monoclinic RhInBr6 (C2)
functional: HSE06+D3
unit-cell volume: 475.7 Å³
number of atoms in the cell: 16

monoclinic ZrSi2S6 (C2/c)
functional: r2SCAN+rVV10
volume of the conventional unit cell (36 atoms): 1039 Å³

monoclinic Sn2ZrGeS4Se4 (C2)
functional: r2SCAN
conventional cell volume (Z = 2): 720.0 Å³

cubic potassium oxide (K2O) (Fd-3m)
functional: HSE06
conventional cell volume: 1554 Å³
number of atoms in the cell: 24
volume per atom: 64.75 Å³